First-principles data

According to r2SCAN meta-GGA, Ru5Nb2Ti3 (space group P2/m, #10) has a cell volume V (10 atoms) of 149.7 Å³ and a volume per atom of 14.97 Å³.
According to PET-OMAD-S+D3(BJ) (machine-learned potential), Si3Ge2C3 (space group C2, #5) has a unit-cell volume of 206.3 Å³ and a number of atoms in the cell of 16.
At the DFT (PBE) level, CdGeNP (space group P3m1, #156) shows a cell volume (Z = 1) of 74.81 Å³.
According to vdW-DF2, Pb2HfGeO8 (space group Cmm2, #35) has a unit cell volume (24 atoms) of 336.7 Å³.
According to rev-vdW-DF2, graphite (C) (space group P6_3/mmc, #194) has a volume of the conventional unit cell (4 atoms) of 34.75 Å³ and a volume per atom of 8.687 Å³.
At the PET-OMat-S (machine-learned potential) level, GaAl2N3 (space group I4/mmm, #139) shows a unit-cell volume of 106.3 Å³, a number of atoms in the cell of 12 and a volume per atom of 8.857 Å³.
According to r2SCAN meta-GGA, La3YLu2O9 (space group P3m1) has a unit-cell volume (15 atoms) of 220.5 Å³.
According to r2SCAN+rVV10, MgBrCl (space group P-3m1) has a volume of the unit cell of 152.3 Å³ and a number of formula units Z of 2.
At the EAM (force field) level, Au3Zr2Mg (space group P4/mmm, #123) (remark: doubtful: it relaxed to a cell whose proportions differ from the given one's by over 8%) shows a volume of the conventional unit cell of 123.5 Å³ and a number of atoms in the cell of 6.
At the PET-OMAD-S (machine-learned potential) level, ordered Ga0.125Al0.875P (space group P3m1, #156) shows a unit cell volume (16 atoms) of 327.0 Å³.
At the MACE-MPA-0 (machine-learned potential) level, antiperovskite Fe3NiN shows a volume of the unit cell (5 atoms) of 52.64 Å³ and a volume per atom of 10.53 Å³.
At the r2SCAN+rVV10+SOC level, AlRh2Ta (space group P4/mmm, #123) shows a unit cell volume of 57.14 Å³ and a number of formula units Z of 1.
At the optB88-vdW level, Cu2VS4 (space group P-42m) shows a unit cell volume of 147.8 Å³ and a number of atoms in the cell of 7.
At the r2SCAN+rVV10 level, Z phase (CrNbN) shows a unit-cell volume (6 atoms) of 67.30 Å³.
According to DFT (PBEsol), InCd2LiTe4 (space group I-42m, #121) has a unit cell volume of 531.9 Å³ and a number of atoms in the cell of 16.
According to rVV10, C2H12Tl2N2 (space group P2_1/c, #14) has a volume of the unit cell of 391.8 Å³, a number of atoms in the cell of 36 and a volume per atom of 10.88 Å³.